Simulation summary

Formula	Space group	Functional	Result
Ni8AgAu	P2/m	PBEsol	volume of the unit cell (Z = 1) 118.8 Å³
Ga2 N1 P1	P-4m2, no. 115	PBEsol	volume of the unit cell (Z = 1) 63.34 Å³
Al4 S1 Se3	P3m1, no. 156	MACE-MPA-0+D3(BJ) (machine-learned potential)	volume of the unit cell 191.9 Å³; number of formula units Z 1; volume per atom 23.98 Å³
TcCoGe4	I4/mcm	r2SCAN	volume of the unit cell 356.2 Å³; number of formula units Z 4; volume per atom 14.84 Å³
Be1 Co1	Pm-3m, no. 221	PET-OMat-S (machine-learned potential)	volume of the unit cell 17.40 Å³; number of atoms in the cell 2; volume per atom 8.701 Å³
lithium aluminum disulfide	R3m, no. 160	LDA	volume of the unit cell (hexagonal axes) 200.0 Å³; number of formula units Z 3
yttrium niobate	Pmn2<sub>1</sub>, no. 31	PBEsol	volume of the unit cell (Z = 2) 149.7 Å³
MoCoIrGe	F-43m	rev-vdW-DF2	volume of the unit cell (Z = 4) 215.9 Å³
magnesium cyanamide	P6<sub>3</sub>/mmc, no. 194	r2SCAN	volume of the unit cell (8 atoms) 86.39 Å³
Ag4 I2 O1	I4/mmm, no. 139	PBEsol	volume of the unit cell (Z = 2) 298.2 Å³
N5 Nb1 Y4	I4, no. 79	r2SCAN	volume of the unit cell (20 atoms) 273.1 Å³; volume per atom 13.66 Å³
Be1 O3 Th1	Pm-3m, no. 221	HSE06	volume of the unit cell 47.60 Å³; number of formula units Z 1
B2 Fe1 Ni1	Pmc2<sub>1</sub>, no. 26	PET-OMat-S (machine-learned potential)	volume of the unit cell (Z = 2) 63.38 Å³; volume per atom 7.923 Å³
V3GaO6	R3	PW91	volume of the unit cell (hexagonal axes, Z = 3) 614.0 Å³
calcium niobium oxynitride	Cc, no. 9	r2SCAN+rVV10	volume of the unit cell (Z = 4) 249.8 Å³
InFeNAs	P3m1	r2SCAN+rVV10	volume of the unit cell (Z = 1) 63.35 Å³; volume per atom 15.84 Å³
Ir3 Si4 W1	P-6m2, no. 187	r2SCAN	volume of the unit cell (8 atoms) 112.7 Å³; volume per atom 14.09 Å³
Cs4IrO4	C2/m	SevenNet-0 (machine-learned potential)	volume of the unit cell 476.4 Å³; number of formula units Z 2
CdTe	Pmmn	r2SCAN+D3(BJ)	volume of the unit cell 413.4 Å³; number of formula units Z 6; volume per atom 34.45 Å³
strontium titanium oxide	R3m, no. 160	SevenNet-l3i5 (machine-learned potential)	volume of the unit cell (hexagonal axes, Z = 3) 185.5 Å³
Hg2 Pt3 Zn1	P4/mmm, no. 123	r2SCAN	volume of the unit cell (Z = 1) 98.64 Å³
As1 Ga6 P4 Sb1	P3m1, no. 156	GFN1-xTB (tight binding)	volume of the unit cell 284.5 Å³; number of atoms in the cell 12
O4 Ti1 V1	Cmmm, no. 65	BLYP	volume of the unit cell 128.4 Å³; number of atoms in the cell 12
B16 Mg7 Th1	P6/mmm, no. 191	r2SCAN	volume of the unit cell 246.5 Å³; number of atoms in the cell 24
As4 K6 W1	P6<sub>3</sub>mc, no. 186	r2SCAN+rVV10	volume of the unit cell (Z = 2) 728.4 Å³
Zn5S3Te2	R3m	PET-OMAD-S (machine-learned potential)	volume of the unit cell (hexagonal axes) 677.0 Å³; number of formula units Z 3; volume per atom 22.57 Å³
Ca6Zn5Sn	Immm	PET-OMat-S (machine-learned potential)	volume of the unit cell (Z = 2) 616.3 Å³
GeSe2	P42/mnm	PBEsol	volume of the unit cell 139.3 Å³; number of formula units Z 2
Ga2 Li1 Sn1	Fm-3m, no. 225	PET-OMat-S (machine-learned potential)	volume of the unit cell (16 atoms) 336.9 Å³
La2 Li1 Mg4 Pt1	Amm2, no. 38	r2SCAN	volume of the unit cell 394.2 Å³; number of formula units Z 2; volume per atom 24.64 Å³
Co1 F11 Na1 Zr2	C2/m, no. 12	PET-OMat-S (machine-learned potential)	volume of the unit cell (Z = 2) 442.4 Å³
N7 Nd3 Th4	R3, no. 146	r2SCAN	volume of the unit cell (hexagonal axes) 722.8 Å³; number of atoms in the cell 42